Calculated properties

According to r2SCAN, InAl3As4 [Amm2] has a V/N of 24.2 Å³/atom.
According to r2SCAN, Cu2TeS [P-4m2] has a daylight transmission at 10 nm thickness of 83 %, a hyperbolic bandwidth of 0.00 eV and an average interband contribution to Im(ε) in the 800–2500 nm range of 24.
At the r²SCAN+rVV10 level, VTiS4 [No. 12] shows an interband imaginary permittivity ε″ at 0.5 eV of 21, an interband imaginary permittivity ε″ at 0.75 eV of 23, an interband imaginary permittivity ε″ at 1 eV of 8.5, an interband imaginary permittivity ε″ at 1.25 eV of 8.5, an interband imaginary permittivity ε″ at 1.5 eV of 9.0 and an interband imaginary permittivity ε″ at 2 eV of 16.
According to r²SCAN+U, Eu2AmMoO6 [P-1] has a μ_0M_s of 1.72 T and a spin polarisation at the Fermi level of 100 %.
At the r²SCAN+rVV10 level, CrCs2S4 [No. 62] shows a minimum chromium–sulfur bond distance d_min of 2.06 angstrom and a minimum cesium–sulfur bond distance d_min of 3.42 angstrom.
At the r²SCAN+U level, RuCr3Sr8O16 [No. 97] shows an energy above the convex hull of 0.0 meV per atom and a density of 5.45 g/cm³.
At the r²SCAN+rVV10 level, C18H46Cl2N2O2Si2 [No. 2] shows a Cl quadrupolar coupling constant CQ (absolute value) of 5.52 MHz and a maximum chlorine nuclear quadrupole resonance (NQR) frequency of 2.98 MHz.
According to r²SCAN+rVV10, SnPbPoSe [No. 160] has an in-plane (ab) hole effective mass of 0.13 mₑ and an effective mass of holes in the c direction of 0.088 mₑ.